Calculated properties

RbCdGeAs$_{2}$ (P$\bar{1}$, triclinic)
functional: r2SCAN+rVV10
B$_{0}$: 29 GPa

Ti-Mn-Pd compound Ti$_{4}$MnPd$_{3}$ (P4/mmm, tetragonal)
functional: PBEsol
B$_{0}$: 178 GPa

PbCl2-type BaBrCl (Pnma, orthorhombic)
functional: r2SCAN+rVV10
B$_{0}$: 22 GPa

Zr$_{9}$B$_{10}$N$_{4}$ (P$\bar{6}$m2, hexagonal)
functional: r2SCAN
B$_{0}$: 249 GPa

thorium germanide Th$_{2}$Ge (I4/mcm, tetragonal)
functional: r2SCAN
B$_{0}$: 83 GPa

Ba-Sr-Au-In compound BaSrAuIn (Amm2, orthorhombic)
functional: r2SCAN
B$_{0}$: 25 GPa

Mn$_{4}$InGeC$_{2}$ (P$\bar{6}$m2, hexagonal)
functional: r2SCAN
B$_{0}$: 138 GPa

Ca2Au4ZnGa3 (P-4m2)
functional: r2SCAN
B$_{0}$: 84 GPa

Ca-Cu-In compound CaCu$_{4}$In (F$\bar{4}$3m, cubic)
functional: PBEsol
B$_{0}$: 101 GPa

Zn3Al (P-6m2)
functional: MACE-MPA-0 (machine-learned potential)
remark: doubtful: the cell is unstable against strain in DFT
B$_{0}$: 67 GPa

Bi$_{4}$Te$_{5}$Se (C2/m, monoclinic)
functional: r2SCAN+rVV10
B$_{0}$: 31 GPa

GeBr$_{2}$ (Pnma, orthorhombic)
functional: r2SCAN+rVV10
B$_{0}$: 11 GPa

Sr-Ca-Al-Sn compound SrCa$_{4}$Al$_{5}$Sn (P$\bar{6}$m2, hexagonal)
functional: r2SCAN
B$_{0}$: 43 GPa

fcc Ca (Fm$\bar{3}$m, cubic)
functional: vdW-DF-cx
B$_{0}$: 17 GPa
measured: bulk modulus 17.2 GPa

Sn$_{2}$TeSe (P2$_{1}$/c, monoclinic)
functional: r2SCAN+rVV10
B$_{0}$: 27 GPa

Cu$_{2}$HgSiSe$_{4}$ (I$\bar{4}$2m, tetragonal)
functional: r2SCAN
B$_{0}$: 67 GPa